DFT results

Calculations on Si29.3Ca13.2O28.7N28.7 glass with r2SCAN+rVV10 (remark: a learned potential made the glass) yield a vibrational entropy at 300 K of 1.72 k_B per atom and an energy of zero-point motion of 95.6 meV per atom. With r2SCAN+rVV10, we obtain for Zr-Ta-Ti-O glass (cation ratio Zr:Ta:Ti = 54:27:19) (remark: a learned potential made the glass) a vibrational entropy at 300 K of 2.27 k_B per atom and an energy of zero-point motion of 70.7 meV per atom. Calculations on germanium-tellurium-selenium glass (5 at.% Ge, 47 at.% Te and 48 at.% Se) with r2SCAN+rVV10 (remark: a learned potential made the glass) yield a vibrational entropy at 300 K of 5.72 k_B per atom and an energy of zero-point motion of 20.6 meV per atom. Calculations on Al/Na-doped SiO2 glass (15 cation % Al and 8 cation % Na) with r2SCAN+rVV10 (remark: a learned potential made the glass; the cells have voids) yield a vibrational entropy at 300 K of 1.77 k_B per atom and an energy of zero-point motion of 100 meV per atom. Calculations on amorphous B71N29 at 2.458 g/cm³ with r2SCAN+rVV10 (remark: a learned potential made the glass) yield a vibrational entropy at 300 K of 0.833 k_B per atom and an energy of zero-point motion of 135 meV per atom. With r2SCAN+rVV10, we obtain for B-Al-Si-O glass (cation ratio B:Al:Si = 51:29:20) (remark: a learned potential made the glass) a vibrational entropy at 300 K of 1.64 k_B per atom and an energy of zero-point motion of 113 meV per atom. Calculations on non-crystalline iron-boron-carbon (66 at.% Fe, 29 at.% B and 5 at.% C) with r²SCAN (remark: a learned potential made the glass) yield a vibrational entropy at 300 K of 2.61 k_B per atom and an energy of zero-point motion of 58.3 meV per atom. With r2SCAN+rVV10, we obtain for Mg22.2Si22.2O33.3N22.2 glass (remark: a learned potential made the glass) a vibrational entropy at 300 K of 1.65 k_B per atom and an energy of zero-point motion of 93.1 meV per atom. With r2SCAN+rVV10, we obtain for Al-Zr-Lu-O glass (cation ratio Al:Zr:Lu = 60:29:11) (remark: a learned potential made the glass) a vibrational entropy at 300 K of 1.92 k_B per atom and an energy of zero-point motion of 80.2 meV per atom. Calculations on amorphous Si76Ba17B7 oxide with r2SCAN+rVV10 (remark: a learned potential made the glass) yield a vibrational entropy at 300 K of 2.00 k_B per atom and an energy of zero-point motion of 98.0 meV per atom. With r2SCAN+rVV10, we obtain for ITZO glass (Sn:Zn:In = 51:35:14) (remark: a learned potential made the glass) a vibrational entropy at 300 K of 2.54 k_B per atom and an energy of zero-point motion of 64.3 meV per atom. Calculations on indium-selenium glass (5 at.% In and 95 at.% Se) with r2SCAN+rVV10 (remark: a learned potential made the glass) yield a vibrational entropy at 300 K of 5.40 k_B per atom and an energy of zero-point motion of 23.7 meV per atom.